First-principles data

[r2SCAN meta-GGA] LaRh2Si2N [I4/mmm]: unit-cell volume = 190.2 Å³, number of atoms in the cell = 12
[r2SCAN meta-GGA] Al3 Nb2 Pt1 [P6₃/mmc]: unit-cell volume = 187.2 Å³, number of atoms in the cell = 12
[PET-MAD-S 1.6+D3(BJ) (machine-learned potential)] indium monosulfide [C2/m]: cell volume = 182.6 Å³, number of formula units Z = 4
[r²SCAN+SOC] RuAl3 [Cmcm]: cell volume (Z = 4) = 239.4 Å³